PSe4Th5 (space group I4/mmm) by r²SCAN+rVV10 => volume-normalized absorption cross section of a small nanosphere in water (400–700 nm) 37 μm²/μm³, volume-normalized absorption cross section of a small nanosphere in water (700–1350 nm) 4.4 μm²/μm³
Al2CuPS2 (space group I-4m2) by r2SCAN => conduction-band effective mass 0.41 m0
CuLa3Zn2 (space group P4/mmm) by r2SCAN => shear elastic modulus 24.5 GPa, modulus of elasticity 63.5 GPa, ν 0.29, crystal density 6.57 g/cc, bulk modulus 51.6 GPa, universal elastic anisotropy index 0.33
KUO2S (space group P4mm) by r²SCAN shifted to the HSE06 gap => long-wavelength index of refraction 2.14, ε∞ 4.57, refractive index at a wavelength of 589 nm 2.22, birefringence Δn at long wavelengths 0.272, optical birefringence at 589 nm 0.342, νd 17
C2SSnY4 (space group P-6m2) by r2SCAN => density of states at the Fermi level with spin-orbit coupling 0.17 per eV per atom
Mg3BN3 (10-12)/La2SiO5 (010) stack by r²SCAN+rVV10 => d_min (film–substrate) 1.98 Å
Ge2LaTc2 (space group I4/mmm) by r2SCAN => cell volume per atom 19.4 Å^3/atom
InPd3Ti (space group C2/c) by r2SCAN => n(In 5p) per atom summed over filled states 2.4, DOS-weighted average of E − EF over occupied In 5p states -3.33 eV
BaIn4GeSi2 (space group P4/mmm) by optB88-vdW => DOS within ~0.2 eV of EF 0.455 states/eV per atom
(110)-oriented EuSn3 surface (space group Pm-3m), EuSn termination above 2 Sn by r2SCAN => vacuum work function 3.20 eV
Ca3LaPd4 (space group P4/mmm) by SOGGA => formation energy from the elements -0.58 eV per atom
Fe2Pt8Zn (space group C2/m) by r2SCAN => Drude plasma energy ħΩ_p 3.53 eV, vF,rms 3.30 ×10⁵ m/s, ρ0λ product 15.8 ×10⁻¹⁶ Ω m², ωp,min 3.37 eV, maximum Drude plasma frequency 3.61 eV, ρ0λ along the best axis 13.6 ×10⁻¹⁶ Ω m²